Simulation summary

[r2SCAN+rVV10] Ge2Br3Cl (C2/m): energy above the convex hull = 26 meV per atom, cohesive energy = 2.95 eV/atom, density = 3.95 g/cc
[r2SCAN] Y2Ni3RuSi4 (P-4m2, No. 115), 99Ru Mössbauer resonance: δIS (Ru, rel. to Ru metal) = -0.20 mm/s, Ru Mössbauer quadrupole coupling constant e²qQ = -0.07 mm/s, Vzz(Ru) = -0.88 ×10²¹ V/m², EFG asymmetry parameter η at the Ru site = 0.00
[r2SCAN+rVV10] LiNO2·H2O (P21/c, No. 14): layer exfoliation energy = 38.6 meV Å⁻², E_exfol/atom = 54 meV per atom, monolayer ionization energy = 5.80 eV, electron affinity (EA) of a single layer = 2.57 eV
[r2SCAN+rVV10] LaFeB (P4/nmm, No. 129): layer exfoliation energy = 73.3 meV Å⁻², E_exfol/atom = 145 meV per atom, monolayer DOS at EF = 0.32 per eV per atom, work function W of the 2D sheet = 3.33 eV, net magnetisation M of the isolated layer = 1.99 μB per formula unit
[r2SCAN+rVV10] P4O6S4 (I-4c2): closest P–O contact distance = 1.62 Å, closest P–S contact distance = 1.87 Å
[r2SCAN+D3(BJ)] AsSeCl (C2/m), at 3 GPa: lowest zone-center optical phonon frequency (negative if imaginary) = 62.17 cm⁻¹
[r2SCAN] Ti3O3N2 (Cmc21, No. 36), at 300 K: single-grain lattice thermal conductivity κl (a axis, 100 nm grain) = 6.0 W/m-K, grain-interior phonon thermal conductivity parallel to b at 100 nm grain size = 4.4 W/m-K, lattice thermal conductivity κL of an individual 100 nm crystallite along the c axis = 5.1 W/m-K
[HSE12s] HfNb3Mo3Al (R3, No. 146) (remark: doubtful: the average over energy may be far from the value at the Fermi level itself, and can even change the other way): electronic density of states near the Fermi level (within about 0.2 eV) = 0.346 states/eV per atom
[r2SCAN] Sr4Mg6F19 (I23, No. 197): plasma energy ħω_p = 2.06 eV, root mean square (RMS) electron velocity on the Fermi surface = 5.83 ×10⁵ m/s, resistivity–mean free path product (ρλ) = 67.1 ×10⁻¹⁶ Ω m²
[r2SCAN+SOC] ordered In0.75Al0.25P (P-43m, No. 215), p-type conduction: Seebeck coefficient at room temperature and a carrier concentration of 1e+18 cm⁻³ = 569 μV/K, Seebeck coefficient at room temperature and a carrier concentration of 1e+19 cm⁻³ = 373 μV/K, Seebeck coefficient at room temperature and a carrier concentration of 1e+20 cm⁻³ = 191 μV/K, Seebeck coefficient at room temperature and a carrier concentration of 1e+21 cm⁻³ = 58 μV/K
[r2SCAN+SOC] RbGaBr3 (P21/c, No. 14): r2SCAN+SOC band gap = 3.72 eV
[r2SCAN+DMFT at 600 K with a fixed double counting, paramagnetic] Mn7Rh8P (Pm-3m, No. 221), double counting: fixed, kelvin: 600: PM-state E_gap (DMFT) = 0.0 eV, maximum persistent local moment μ_loc (one Cartesian component, paramagnetic DMFT) = 3.91 μ_B, largest DMFT instantaneous on-site magnetic moment (z component) = 4.02 μ_B
[r2SCAN] SrAg10Al2 (Immm, No. 71): density = 8.28 g/cc, ΔE vs. competing phases = 32 meV per atom, cohesive energy = 3.00 eV/atom, density of states at the Fermi level = 0.30 per eV per atom
[PBEsol+SOC] In5Bi3 (I4/mcm, No. 140): ρ(300 K) = 160.0 uOhm cm
[r2SCAN] InPSe3S (P1, No. 1) (remark: signs depend on the cell's orientation): SHG coefficient d12 = -6.04 pm/V, SHG coefficient d23 = -4.96 pm/V, SHG coefficient d16 = 4.59 pm/V, SHG coefficient d33 = 3.71 pm/V
[PBEsol] CaPdAlSi2 (I-4m2), +3.6% biaxial strain in the (100) plane (remark: without LO-TO splitting): highest phonon wavenumber at q = 0 (without LO–TO splitting) = 391 cm⁻¹
[r2SCAN] Sr3Ni2In3 (C2/m, No. 12): shear modulus μ = 20.3 GPa, Young's modulus (Y) = 51.8 GPa, Poisson ratio = 0.28, density = 5.54 g/cc, bulk modulus −V(∂P/∂V) = 37.9 GPa, Ranganathan–Ostoja-Starzewski anisotropy index = 2.1
[HSE06] interfacial Te_Ge or Te_Si defect in the Ge/Si(110) heterostructure, 1.59×10¹⁴ per cm²: energy difference ΔE for Si-site substitution in bulk-like Si, measured from the main interface site = 0.21 eV, E(Ge site, 1st atomic layer of Ge) − E(main interface site) = 0.10 eV, energy at the substitutional site in the second Ge atomic layer relative to the main interface site = 0.00 eV, energy difference ΔE for Ge-site substitution in bulk-like Ge, measured from the main interface site = -0.05 eV
[HSE06] Sn3Ge3Se5Te (P3m1), neutral Sn vacancy (site 1 of 3), 36-atom cell, from the pure elements (remark: doubtful: it includes the strain energy of another functional's geometry): defect formation energy = 0.20 eV
[r2SCAN+DMFT at 600 K with a fixed double counting, paramagnetic] TaMn2Fe6 (Imm2, No. 44): PM-state E_gap (DMFT) = 0.0 eV, largest DMFT instantaneous on-site magnetic moment (z component) = 3.63 μ_B, maximum persistent local moment μ_loc (one Cartesian component, paramagnetic DMFT) = 3.43 μ_B
[r2SCAN+U] LiVO(PO4)·2H2O (Cmce): effective density of states in the valence band at room temperature = 2.3e+20 per cm³, spacing between the uppermost valence band and the next one of like spin = 0.00 eV, energy offset to the valence-band maximum of the other spin channel = 1.53 eV
[r2SCAN] Mg6Pd5Sn (Immm): volume-normalized absorption cross section of a small nanosphere in water (400–700 nm) = 25 μm²/μm³, volume-normalized absorption cross section of a small nanosphere in water (700–1350 nm) = 3.2 μm²/μm³
[r2SCAN+U+rVV10] Rb3Cd2FeCl9 (C2/m, No. 12): closest Fe–Cl contact distance = 2.46 Å, closest Cd–Cl contact distance = 2.57 Å, closest Rb–Cl contact distance = 3.47 Å
[r2SCAN] ordered Cd0.5Zn0.5O (Pna21, No. 33), self-localized electron (remark: no self-trapped carrier was found): polaron binding energy = 0.00 eV